Simulation summary

Formula, Space group, Theory, Atomic volume [Å³/atom]
Cd3Se2S, Cc, hybrid DFT (HSE06), 27.7
Cr6WO12, R-3, DFT (r2SCAN), 11.3
tetragonal Mo4Ta5Hf, P4/mmm, DFT (r2SCAN), 17.3
Hf3SiO8, I-42m, MACE-MPA-0 (machine-learned potential), 10.7